At the r2SCAN+rVV10 with HSE06 band edges level, SiO2(100) [P41212] with a cubic BeS(110) overlayer shows a valence-band edge of BeS above that of SiO2 of 1.88 eV and a conduction-band edge of BeS above that of SiO2 of -1.60 eV.

According to r2SCAN+rVV10 with HSE06 band edges, cubic Cu3NbS4(110) with a tetragonal BaHBr(001) overlayer has a valence-band edge of BaHBr above that of Cu3NbS4 of -1.14 eV and a conduction-band edge of BaHBr above that of Cu3NbS4 of 0.36 eV.